r2SCAN with HSE06 band edges predicts that the point defect H_i in chalcopyrite MgSnP2 (optimal growth conditions for forming the defect) has a defect formation energy at mid-gap of 1.41 eV.
r2SCAN+rVV10 with HSE06 band edges gives the point defect Te_Sb in Cs3Al2Sb3 in P2_1/m (2e (0.68, 0.25, 0.27), under optimal growth conditions for forming this defect) (remark: further charges may be stable) a defect formation energy at mid-gap of 0.23 eV.
r2SCAN+rVV10 with HSE06 band edges predicts that the point defect V_S in MgGa2Se2S2 in R-3m (optimal growth conditions for forming the defect) (remark: further charges may be stable) has a defect formation energy at mid-gap of 0.98 eV.
r2SCAN+rVV10 with HSE06 band edges gives Pb on Bi's site in BiInS3 in P21/m (in the growth that favours it most) a defect formation energy at mid-gap of 0.33 eV.
r2SCAN with HSE06 band edges gives interstitial H in orthorhombic ZnSb in Pbca (in the growth that favours it most) a defect formation energy at mid-gap of 1.58 eV.
r2SCAN with HSE06 band edges predicts that Zr on Lu's site in BaLu2O4 in Pnma (site 4c at 0.08 0.25 0.89, in the growth that favours it most) (remark: further charges may be stable) has a defect formation energy at mid-gap of -1.05 eV.
r2SCAN with HSE06 band edges gives the point defect Sr_Y in SrY2Si3O10 in P-1 (2i site at (0.36, 0.75, 0.99), under the growth conditions most favorable for the defect) (remark: further charges may be stable) a defect formation energy at mid-gap of -0.19 eV.
r2SCAN with HSE06 band edges gives O on N's site in Al5C3N in P63/mmc (in the growth that favours it most) a defect formation energy at mid-gap of 0.16 eV.
r2SCAN with HSE06 band edges predicts that Si on P's site in beta-RuP4 in P-1 (site 2i at 0.21 0.7 0.88, in the growth that favours it most) has a defect formation energy at mid-gap of 0.79 eV.
r2SCAN+rVV10 with HSE06 band edges predicts that the point defect Bi_F in Ca5Bi3F in I4/mcm (optimal growth conditions for forming the defect) (remark: further charges may be stable) has a defect formation energy at mid-gap of 2.45 eV.
r2SCAN with HSE06 band edges gives the point defect Cl_O in Sr2Bi2O5 in P2_1/m (4f position, fractional coordinates 0.19, 0.51, 0.93, optimal growth conditions for forming this defect) a defect formation energy at mid-gap of 1.49 eV.
r2SCAN with HSE06 band edges gives the point defect Si_i in andalusite (Al2SiO5) (optimal growth conditions for forming the defect) a defect formation energy at mid-gap of 2.86 eV.
r2SCAN+rVV10 with HSE06 band edges gives the point defect La_Ba in BaCa5Te6 in C2/m (optimal growth conditions for forming the defect) (remark: further charges may be stable) a defect formation energy at mid-gap of -0.94 eV.
r2SCAN with HSE06 band edges gives interstitial H in In3AlP4 in P-43m (in the growth that favours it most) a defect formation energy at mid-gap of 1.79 eV.
r2SCAN with HSE06 band edges gives Ni on Si's site in 3C-SiC in F-43m (in the growth that favours it most) a defect formation energy at mid-gap of 4.30 eV.
r2SCAN with HSE06 band edges predicts that the point defect Si_Al in ordered Ga0.125Al0.875N in Cm (4b site (0.25, 0.25, 0.5), under growth conditions most favorable to the defect) (remark: further charges may be stable) has a defect formation energy at mid-gap of -0.10 eV.